Computed values

compound & space group & theory & remark & result \\
\hline
BaSrZrTiO6 & F-43m & GGA-PBE & - & conventional cell volume 547.0 Å³; number of formula units Z 4 \\
CsCl-type ZnY & - & GGA-PBEsol & - & conventional cell volume 43.51 Å³; number of atoms in the cell 2; volume per atom 21.75 Å³ \\
Cu2Bi2O2SSe & P4mm & rev-vdW-DF2 & - & conventional cell volume (8 atoms) 134.2 Å³ \\
monoclinic zirconium vanadium oxide ZrVO4 & P2/c, monoclinic & r2SCAN+U & - & conventional cell volume 124.9 Å³; number of atoms in the cell 12; volume per atom 10.41 Å³ \\
α-Bi2Mg3 & P-3m1, trigonal & optB86b-vdW & - & conventional cell volume (Z = 1) 140.7 Å³ \\
trigonal GeBi3SbSe7 & P3m1, trigonal & rev-vdW-DF2 & - & conventional cell volume (12 atoms) 330.1 Å³ \\
tetragonal ZrV2Ga4 intermetallic & I4/mmm, tetragonal & HSE & - & conventional cell volume (Z = 2) 213.0 Å³; volume per atom 15.22 Å³ \\
tetragonal sodium copper oxide NaCuO & I4/mmm, tetragonal & GGA-PBE & - & conventional cell volume 375.1 Å³; number of formula units Z 8 \\
orthorhombic zirconium tungsten carbide ZrWC2 & Pmm2, orthorhombic & GGA-PBE & - & conventional cell volume (4 atoms) 47.78 Å³ \\
hexagonal CaZrNi10 intermetallic & P6/mmm, hexagonal & GGA-PBE & - & conventional cell volume (12 atoms) 159.3 Å³ \\
NaBeSb & P-6m2 & LDA & - & conventional cell volume 67.27 Å³; number of atoms in the cell 3 \\
Ag2TiSTe2 & Cmc21 & LDA & doubtful: a reported test of magnetic order or of stability may not show what is said of it & conventional cell volume (Z = 4) 531.6 Å³ \\
monoclinic TaPt5 intermetallic & C2/m, monoclinic & HSE & - & conventional cell volume 184.7 Å³; number of atoms in the cell 12 \\
hexagonal cerium cobalt boride CeCo3B2 & P6/mmm, hexagonal & r²SCAN & - & conventional cell volume 65.88 Å³; number of atoms in the cell 6; volume per atom 10.98 Å³ \\
orthorhombic Ba2CaAu intermetallic & Pmmn, orthorhombic & r²SCAN & - & conventional cell volume 358.9 Å³; number of atoms in the cell 8 \\
rhombohedral Zn4S3Te & R3m, rhombohedral & Stillinger-Weber (force field) & - & conventional cell volume (hexagonal axes, 24 atoms) 532.6 Å³ \\